YPO₄·2H₂O in C2/c, no. 15; r2SCAN+rVV10; bulk modulus: 82 GPa
NbMn2C2 in R-3m; r2SCAN; bulk modulus: 197 GPa